Within r2SCAN meta-GGA, Ru2HfGa (Fm-3m) is found to have a density of states at the Fermi energy of 0.88 per eV per atom.
Within r2SCAN meta-GGA, Dy9Sb5O5 (P4/n) is found to have a density of states at the Fermi energy of 0.23 per eV per atom.